Calculated properties

* indium aluminum antimonide InAlSb2 (P-4m2): DFT-PBEsol length of lattice vector a 4.487 Å, lattice parameter c 6.323 Å, mass density 5.026 g cm⁻³, mean nearest-neighbor separation 2.716 Å, d_min(In–first shell) 2.805 Å, maximum distance from In to its first-shell neighbors 2.805 Å
* hexagonal lanthanum chloride (P63/m), ε_biax = -4.5% in the (0001) plane: DFT-PBEsol length of lattice vector a 7.093 Å, lattice parameter c 4.485 Å, mass density 4.168 g cm⁻³, mean nearest-neighbor separation 2.832 Å, d_min(Cl–first shell) 2.832 Å, maximum distance from Cl to its first-shell neighbors 2.944 Å; vs measured: unstrained LaCl3 (P63/m): density 3.858 g/cm³; unstrained LaCl3 (Y(OH)3 type, P63/m): a = 7.48, c = 4.38 Å
* scandium gallium aluminum nitride ScGaAlN3 (I4mm): DFT-PBEsol length of lattice vector a 3.048 Å, lattice parameter c 12.61 Å, mass density 5.205 g cm⁻³, mean nearest-neighbor separation 2.030 Å, d_min(Sc–first shell) 2.157 Å, maximum distance from Sc to its first-shell neighbors 2.192 Å
* CoNiSi4 (R-3m): DFT (LDA) length of lattice vector a 3.749 Å, lattice parameter c 18.41 Å, mass density 5.111 g cm⁻³, mean nearest-neighbor separation 2.279 Å, closest atom–atom distance 2.265 Å
* yttrium tantalate (P21), yttrium-site lanthanum (La_Y), substitution level 1/4: DFT-PBEsol length of lattice vector a 5.171 Å, b-axis length 5.185 Å, lattice parameter c 5.359 Å, average distance from the dopant site to its 7 nearest neighbors 2.417 Å, volume change per atom 1.630 %
* titanium tantalum vanadium carbide TiTaVC2 (R3m): DFT-PBEsol length of lattice vector a 3.032 Å, lattice parameter c 21.38 Å, mass density 8.893 g cm⁻³, mean nearest-neighbor separation 2.096 Å
* HfSiC2 (P3m1), 4 GPa: DFT-PBEsol length of lattice vector a 3.334 Å, lattice parameter c 5.267 Å, mass density 7.553 g cm⁻³, mean nearest-neighbor separation 1.931 Å, d_min(C–first shell) 1.841 Å, maximum distance from C to its first-shell neighbors 2.208 Å
* Al3N2P (P3m1): DFT-PBEsol length of lattice vector a 3.292 Å, lattice parameter c 8.429 Å, mass density 2.938 g cm⁻³, mean nearest-neighbor separation 1.968 Å
* cubic barium stannate, under uniaxial strain of -0.5% in the [111] direction: DFT-PBEsol length of lattice vector a 4.124 Å, mass density 7.196 g cm⁻³, mean nearest-neighbor separation 2.232 Å, d_min(Ba–first shell) 2.910 Å, maximum distance from Ba to its first-shell neighbors 2.922 Å, average Poisson strain 0.120 %; vs measured: unstrained BaSnO3 (Pm-3m): density 7.23 g/cm³ (calculated from lattice parameter); unstrained BaSnO3 (cubic, Pm-3m): a = 4.116 Å
* sodium indium selenide NaInSe2 (R-3m), ε_biax = +1.2% in the (0001) plane: DFT-PBEsol length of lattice vector a 4.017 Å, lattice parameter c 20.67 Å, mass density 5.101 g cm⁻³, mean nearest-neighbor separation 2.834 Å, d_min(In–first shell) 2.774 Å, maximum distance from In to its first-shell neighbors 2.774 Å; vs measured: unstrained NaInSe2 (CsCl2I type, R-3m): a = 3.972, c = 20.89 Å
* AlBN2 (Cm), ε_biax = -1% in the (001) plane: rev-vdW-DF2 length of lattice vector a 5.617 Å, b-axis length 2.695 Å, lattice parameter c 4.863 Å, mass density 3.055 g cm⁻³, mean nearest-neighbor separation 1.587 Å, d_min(Al–first shell) 1.842 Å
* Pb4SSe2Te (Pmm2): rev-vdW-DF2 length of lattice vector a 4.395 Å, b-axis length 12.41 Å, lattice parameter c 4.427 Å, mass density 7.880 g cm⁻³, mean nearest-neighbor separation 3.013 Å, d_min(Pb–first shell) 2.931 Å